Computed values

Crystal	Space group	Functional	Result
monoclinic BaGe7N10	Pc	DFT (r2SCAN)	volume of the conventional unit cell 500.4 Å³; number of atoms in the cell 36; volume per atom 13.90 Å³
LiHS	Pmc21	SevenNet-0 (machine-learned potential)	unit cell volume (12 atoms) 193.8 Å³; volume per atom 16.15 Å³
PdSnF6	R-3m	vdW-DF3-opt2	conventional cell volume (hexagonal axes) 315.9 Å³; number of formula units Z 3; volume per atom 13.16 Å³
rhombohedral Li4HgN2	R-3m	PET-OMAD-S (machine-learned potential)	unit cell volume (hexagonal axes) 228.1 Å³; number of formula units Z 3; volume per atom 10.86 Å³
rock-salt YN	-	MS2	unit cell volume (Z = 4) 116.5 Å³
Sr2Sb2S5	P21/c	r2SCAN+rVV10	unit-cell volume 1006 Å³; number of formula units Z 4
triclinic Cu2HgBeO5	P1	r2SCAN+rVV10	cell volume V (Z = 8) 738.0 Å³
LuGdIn2	Fm-3m	DFT (r2SCAN)	unit-cell volume (16 atoms) 415.0 Å³
rhombohedral CoFe	R-3m	EAM (force field)	volume of the unit cell (hexagonal axes, Z = 3) 67.76 Å³
tetragonal Pb2CO2	I-4m2	PBE+D3(BJ)	volume of the conventional unit cell (Z = 2) 165.4 Å³; volume per atom 16.54 Å³
tetragonal CoNi7	P4/mmm	DFT (r2SCAN)	unit cell volume (8 atoms) 84.32 Å³
YTaGe	P4/nmm	HISS+SOC	conventional cell volume 125.8 Å³; number of atoms in the cell 6
rhombohedral Mg2NiCu3	R-3m	SevenNet-0 (machine-learned potential)	unit cell volume (hexagonal axes) 253.7 Å³; number of formula units Z 3
rhombohedral UO	R-3m	DFT (r2SCAN)	unit cell volume (hexagonal axes) 86.88 Å³; number of formula units Z 3
FeNbTe3	P21/m	r2SCAN+rVV10	unit-cell volume 267.9 Å³; number of atoms in the cell 10
monoclinic ordered NaAuSe0.5S2.5	C2	BLYP	cell volume (20 atoms) 538.6 Å³; volume per atom 26.93 Å³